First-principles data

Compound, Space group, System, Functional, Result
B2 Co3 Y1, P6/mmm, under 5 GPa pressure, HSEsol, density of electronic states g(E) within roughly 0.2 eV on either side of the Fermi level 0.297 states/eV per atom
Al4 Cd1 P4 Te1, R3m, -, DFT-LDA, atomic volume 22.1 Å^3/atom